Calculated properties

When Al4VO7 (Cmcm) is calculated with r2SCAN+U, the mean vibrational wavenumber of the Al sublattice is 479 1/cm, the mean vibrational wavenumber of the V sublattice is 226 1/cm and the mean vibrational wavenumber of the O sublattice is 504 1/cm. When AlB2PAs2 (Imm2) (+2% uniaxial strain along [010]) is calculated with PET-OMat-S (machine-learned potential), the cell volume per atom is 16.2 A^3/atom. We ran HSE06 on Fr2NaInBr6 (Fm-3m) and found that its calculated band gap Eg is 3.08 eV. We ran r2SCAN+rVV10 on Sc2RuZn (P4/mmm) and found that its magnetization M is 0.00 Bohr magnetons per atom. We ran r2SCAN on hexagonal Ni3N and found that its imaginary part of the interband dielectric function at 3 eV is 15 and its imaginary part of the interband dielectric function at 5 eV is 7.3. When BaAg2GeS4 (I-42m) is calculated with r2SCAN with spin–orbit coupling, the intrinsic electrical conductivity in the a direction divided by the relaxation time at 600 K is 0.00013 ×10¹⁸ per Ω m s, the intrinsic electrical conductivity in the a direction divided by the relaxation time at 900 K is 0.0069 ×10¹⁸ per Ω m s, the c-axis electrical conductivity per relaxation time σ/τ of the undoped material at 600 K is 7.7e-05 ×10¹⁸ per Ω m s and the c-axis electrical conductivity per relaxation time σ/τ of the undoped material at 900 K is 0.0041 ×10¹⁸ per Ω m s. We ran r2SCAN on BaRhAs2 (Fmm2) and found that its Bader volume averaged over Ba sites is 27.0 Å³, its Bader volume averaged over Rh sites is 18.4 Å³ and its Bader volume averaged over As sites is 25.9 Å³. We ran r2SCAN on zeta-Nb2O5 and found that its mean vibrational wavenumber of the Nb sublattice is 249 1/cm and its mean vibrational wavenumber of the O sublattice is 438 1/cm. When Cu2Au6In (Immm) is calculated with PBEsol, the ΔHf is -0.06 eV/atom. We ran r2SCAN on WNiPd (Cmcm) and found that its unscreened Drude ħω_p is 5.53 eV, its minimum unscreened plasma energy over polarizations is 3.91 eV, its lowest plasmon energy is 13.82 eV, its fraction of incident sunlight absorbed by an opaque specimen is 39 %, its visible transmittance T_vis at a film thickness of 10 nm is 14 % and its hyperbolic window width is 0.00 eV. We ran r2SCAN on IrSiTe (P21/c) and found that its elastic constant C44 is 89.3 GPa, its elastic constant C55 is 83.0 GPa, its elastic constant C66 is 109 GPa, its elastic constant C15 is 8.6 GPa, its elastic constant C25 is -19.0 GPa and its elastic constant C35 is -22.4 GPa. When the (105) surface of Ac2AuO2 (I4/mmm) is calculated with r2SCAN, the E_surf is 0.68 J/m^2. We ran r2SCAN+U on Ag2NiRhO4 (P2/m) and found that its electric field gradient Vzz at Ni is 0.55 ×10²¹ V/m², its asymmetry parameter of the electric field gradient at Ni is 0.81, its Ni NQCC (absolute value) is 2.14 MHz, its highest-frequency Ni NQR line is 1.18 MHz, its electric field gradient Vzz at Rh is -4.01 ×10²¹ V/m² and its asymmetry parameter of the electric field gradient at Rh is 0.03. We ran r2SCAN+rVV10 on Ag2TiTe3 (P21/m) and found that its Bader volume averaged over Ag sites is 20.6 Å³, its Bader volume averaged over Ti sites is 11.6 Å³ and its Bader volume averaged over Te sites is 36.4 Å³. When AlTe (R3m) (at 8 GPa) is calculated with r2SCAN+D3(BJ), the volume change is -16.54 %. When holes in SrNb4O11 (P6322) is calculated with HSE06 with spin–orbit coupling, the thermopower at 900 K for a doping level of 1e+18 cm⁻³ is 811 μV K⁻¹, the thermopower at 900 K for a doping level of 1e+19 cm⁻³ is 612 μV K⁻¹, the thermopower at 900 K for a doping level of 1e+20 cm⁻³ is 415 μV K⁻¹ and the thermopower at 900 K for a doping level of 1e+21 cm⁻³ is 220 μV K⁻¹. We ran r2SCAN on MnFeGe (P-3m1) and found that its volume dependence of the magnetic moment, ∂ln m/∂ln V is 1.36 and its hydrostatic bulk modulus is 86.8 GPa. When Ni2CuGa (P4/mmm) (strained +2.25% in shear between [110] and [001]) is calculated with HSE06 (remark: doubtful), the avg. Fermi velocity vF is 5.641 10⁵ m/s. When Ra3In4O9 (R-3m) is calculated with r2SCAN, the crystallographic density Dx is 8.40 g/cm3, the energy above the lowest-energy combination of other phases is 0 meV/atom and the atomisation energy per atom is 4.65 eV/atom. When a neutral bismuth-site vacancy (V_Bi) (6-fold site) in Bi4As3 (R-3m) (28 atoms per supercell) is calculated with r2SCAN, the mean radial shift ⟨Δr⟩ of the defect's first neighbours (negative if inward) is 0.014 Å and the largest displacement magnitude among host-lattice atoms is 0.266 Å. When L10 PtMn (under uniaxial strain of +1.6% in the [001] direction, other dimensions fixed) is calculated with MACE-MPA-0 (machine-learned potential), the largest normal-mode wavenumber at the simulation cell's Brillouin-zone center is 216.3 1/cm, the energy relative to the unstrained structure is 3.644 meV/atom and the uniaxial stress (+ tensile, − compressive) is 4.771 GPa. When conduction electrons in NbO2I (Pnma) is calculated with r2SCAN with spin–orbit coupling (remark: The undoped crystal's own electrons and holes change the coefficient by 10 μV/K or more up to 10¹⁸ per cm³ at 900 K, and the second set's often at heavier doping and lower temperature too. Those values hang on the gap, and on giving electrons and holes the same relaxation time. r2SCAN usually makes a gap too narrow. HSE06 gives these bands a gap of 1.67 eV), the thermopower at 900 K for a doping level of 1e+18 cm⁻³ is -629 μV K⁻¹, the thermopower at 900 K for a doping level of 1e+19 cm⁻³ is -520 μV K⁻¹, the thermopower at 900 K for a doping level of 1e+20 cm⁻³ is -330 μV K⁻¹ and the thermopower at 900 K for a doping level of 1e+21 cm⁻³ is -168 μV K⁻¹. When Ag5Cu3 (I4mm) is calculated with HSE03, the calculated band gap Eg is 0.00 eV. When Ba3Sr2Ag2 (C2/m) is calculated with r2SCAN, the atomisation energy per atom is 2.35 eV/atom and the crystallographic density Dx is 4.17 g/cm3. When Zn2GaAl4 (R-3m) is calculated with r2SCAN, the intensity reflection coefficient at 450 nm is 89 %, the intensity reflection coefficient at 550 nm is 89 %, the intensity reflection coefficient at 633 nm is 86 % and the intensity reflection coefficient at 650 nm is 85 %. We ran r2SCAN with spin–orbit coupling on CsAuSe3 (C2/c) and found that its valence-band spin splitting is 0.00 meV, its spin-splitting parameter α of the valence band is 0.00 eV Å, its CB spin splitting is 0.00 meV and its conduction band spin splitting parameter αc is 0.00 eV Å. We ran r2SCAN on CdZn2Te3 (Cc) and found that its ion-clamped dielectric constant is 7.79, its frequency of the lowest Γ-point optical mode is 37 1/cm, its highest Γ-point phonon frequency including LO–TO splitting is 195 1/cm and its average frequency of the IR-active modes is 160 1/cm. When Cu2PO4 (P-1) is calculated with r2SCAN, the cell volume per atom is 11.6 A^3/atom. When SrLaAg4 (Immm) is calculated with r2SCAN, the electric field gradient Vzz at Sr is -1.66 ×10²¹ V/m², the asymmetry parameter of the electric field gradient at Sr is 0.84, the Sr NQCC (absolute value) is 12.3 MHz, the highest-frequency Sr NQR line is 1.92 MHz, the electric field gradient Vzz at La is -4.20 ×10²¹ V/m² and the asymmetry parameter of the electric field gradient at La is 0.06. When Pm-3m NbRh3(100) on Fd-3m Si(100) is calculated with r2SCAN+rVV10 with HSE06 band edges (remark: this method failed a lab check: a barrier's change between two metals on one substrate), the n-type Schottky barrier is 0.67 eV and the p-type Schottky barrier is 0.45 eV. When FeTiAsO6 (P-31c) is calculated with r2SCAN+U, the elastic constant C11 is 384 GPa, the elastic constant C12 is 170 GPa, the elastic constant C13 is 119 GPa, the elastic constant C33 is 268 GPa, the elastic constant C44 is 98.0 GPa and the elastic constant C15 is -1.3 GPa. When Fe2Cr3O12 (P21/c) (temperature: 300) is calculated with Boltzmann equation in r2SCAN (remark: without scattering by spins), the orientation-averaged phonon thermal conductivity at room temperature from r²SCAN Boltzmann transport calculations is 1.11 W m⁻¹ K⁻¹, the r2SCAN BTE phonon thermal conductivity κph in the direction of poorest heat conduction at room temperature is 1.01 W m⁻¹ K⁻¹ and the lattice thermal conductivity anisotropy ratio κ_max/κ_min at room temperature (BTE, r2SCAN) is 1.16.